Computed values

r²SCAN predicts that Mn₂NbGa in P4/mmm has a 3d-projected electron count per Mn site in the occupied bands of 5.6, an occupied Mn 3d band centre relative to EF of -3.03 eV, a 4d-projected electron count per Nb site in the occupied bands of 4.4, an occupied Nb 4d band centre relative to EF of -2.58 eV, a 4s-projected electron count per Ga site in the occupied bands of 1.3 and an occupied Ga 4s band centre relative to EF of -7.32 eV.